At the BEEF-vdW level, Cr2MoSe4Te2 (P3m1, #156) (remark: not the ground state; doubtful) shows a volume of the conventional unit cell (Z = 1) of 208.6 Å³.
According to PET-OMAD-S (machine-learned potential), Li3MoO3H3 (R3, #146) has a volume of the conventional unit cell (hexagonal axes, 30 atoms) of 294.9 Å³.
According to PBEsol, CoPt5 (P4/mmm) has a volume of the conventional unit cell (6 atoms) of 85.98 Å³.
According to HSE06, Cu4SiP8 (I41/a) has a volume of the conventional unit cell of 854.9 Å³ and a number of formula units Z of 4.